crystal, space group, theory, result
orthorhombic Nb12InAl3, "Pmmm, No. 47", DFT-r2SCAN, wavelength (dip in reflectance) 480 nm; reflectance (dip in reflectance) 53 %
monoclinic Cs2Ag2ThSe4, "C2/m, No. 12", r2SCAN+rVV10, hole mass (along b) 0.39 m_e; hole mass (along a) 2.1 m_e
rhombohedral Y3ScO6, "R-3, No. 148", DFT-r2SCAN, electron Frohlich coupling 1.93; electron polaron binding 152 meV; electron polaron mass 0.90 m_e; mean longitudinal polar phonon 77 meV
trigonal YInSnBr6, "P312, No. 149", DFT-PBEsol, formation energy -1.37 eV/atom